DFT results

compound & symmetry & case & theory & remark & result \\
\hline
RuTa₅ & C2/m, monoclinic & (001) plane strained biaxially by -1.5% & DFT (PBEsol) & - & volume 17 Å3/atom \\
MgSiAs₂ (magnesium silicon arsenide) & Pna2₁, orthorhombic & - & r²SCAN+rVV10 & - & bulk modulus 67 GPa \\
rhombohedral Br3 In1 & R-3 & indium-site dysprosium, in the growth that favours it most & r²SCAN+rVV10 with HSE06 band edges & - & defect formation energy at mid-gap 0.11 eV \\
Al₄Ga₂Zn & P2₁/m, monoclinic & - & DFT (r2SCAN) & - & ε′(633 nm) -52; imaginary dielectric function ε2(633 nm) 19 \\
wurtz-stannite AgCd₂GaS₄(010)/trigonal CaZn₂P₂(0001) stack & - & - & r²SCAN+rVV10 & - & ideal work of separation (W_sep) 0.918 J/m²; shortest nearest-neighbour distance across the interface 2.35 Å; dipole-induced potential shift at the interface 0.747 eV \\
wurtzite aluminum nitride & P6₃mc, hexagonal & aluminum-site scandium next to a missing nitrogen atom (Sc_Al–V_N) & hybrid DFT (HSE06) & at or just beyond a band edge in HSE06 & (2−/3−) defect level above the top of the valence band 5.70 eV; (2−/3−) defect level below the bottom of the conduction band -0.10 eV \\
SnInPd₂Sr & P4/nmm, tetragonal & - & DFT (r2SCAN) & - & minimum palladium–tin bond distance d_min 2.64 Å; minimum palladium–indium bond distance d_min 2.74 Å; minimum strontium–palladium bond distance d_min 3.49 Å \\
UTl₂GeS₄ & P2/m, monoclinic & - & r²SCAN+rVV10 & - & formation enthalpy -0.9 eV per atom \\
Bi₂Sr₂O₂Se₃ & C2/m, monoclinic & oxygen-site nitrogen (N_O) & r²SCAN with HSE06 band edges & - & unpaired electron number in the q = +3 state 2; unpaired electron number in the q = 0 state 1; unpaired electron number in the q = -1 state 0.00 \\
GaMn₄KSe₂ & P4/mmm, tetragonal & - & DFT (r2SCAN) & - & net magnetization 0.0 Bohr magnetons per atom \\
V₁₆FeO₄₁ & Pmm2, orthorhombic & - & r²SCAN+U+rVV10 & - & net magnetization 0.0 Bohr magnetons per atom \\
Sn₂Au₂Ni & P-6m2, hexagonal & - & DFT (r2SCAN) & - & volume 19 Å3/atom \\
ErIrGa & Pnma & (001) surface, ending in Er over Ir & DFT (r2SCAN) & - & mean tensile surface stress (τ11 + τ22)/2 1.0 N/m \\
La₄O₄Te₃ & Amm2, orthorhombic & - & DFT (r2SCAN) & - & minimum lanthanum–oxygen bond distance d_min 2.35 Å; smallest tellurium–tellurium separation d_min 2.86 Å \\
Zr0.975Ge0.025O2 & P21/c & random alloy & hybrid DFT (HSE06) & - & theoretical energy gap including spin-orbit interaction 5.10 eV; theoretical smallest direct band-gap energy Eg,dir 5.16 eV \\
V₂TiScRbO₈ & Cm, monoclinic & - & r²SCAN+U & - & density ρ 4.35 g/cc; signed distance to the hull of all other phases (positive above) 34 meV/atom \\
CuPd(110) deposited on C-terminated W₂C(110) & - & - & r²SCAN+rVV10 & - & separation work 3.25 J/m²; metal–substrate work of adhesion Wa (not exceeding 2σ_metal) 3.25 J/m²; contact angle (CA) 48 degrees; equilibrium interface separation deq 1.74 Å \\
Ca4GeSi & R-3m & holes & r²SCAN + spin-orbit coupling & The undoped crystal's own electrons and holes change the coefficient by 10 μV/K or more up to 10¹⁹ per cm³ at 600 K and up to 10²⁰ at 900 K, and the second set's often at heavier doping and lower temperature too. Those values, of which some even have their sign reversed, hang on the gap, and on giving electrons and holes the same relaxation time. r2SCAN usually makes a gap too narrow & thermopower at room temperature for a doping level of 1e+18 cm⁻³ 812 μV K⁻¹; thermopower at room temperature for a doping level of 1e+19 cm⁻³ 613 μV K⁻¹; thermopower at room temperature for a doping level of 1e+20 cm⁻³ 415 μV K⁻¹; thermopower at room temperature for a doping level of 1e+21 cm⁻³ 222 μV K⁻¹ \\
Nb₂W₃Ta₂ & R-3m, rhombohedral & - & PET-MAD-S 1.6 (machine-learned potential) & - & softest optical mode frequency at q = 0 (negative if unstable) 98.84 1/cm \\
GaCd₂AgS₄ & Pmn2₁, orthorhombic & - & DFT (r2SCAN) & - & fixed-lattice dE_CBM/dT at room temperature -0.17 meV/K; fixed-lattice zero-point renormalisation of the conduction band edge -38 meV; conduction band edge shift at room temperature (fixed lattice) -73 meV \\
Al₃PdRhNiZr₃ & P-6, hexagonal & - & DFT (r2SCAN) & - & volume 17 Å3/atom \\
AlRh₄Mg₃Y₁₆ & R3m, rhombohedral & - & DFT (r2SCAN) & - & local magnetic moment on Mg 0.04 μB \\
Ba5Mg2Zn & Pbam & - & DFT (r2SCAN) & - & bulk modulus 14 GPa \\
β-cadmium diphosphide & - & - & DFT (r2SCAN) & - & cadmium electric field gradient (Vzz) -4.82 ×10²¹ V/m²; EFG asymmetry (Cd) 0.49 \\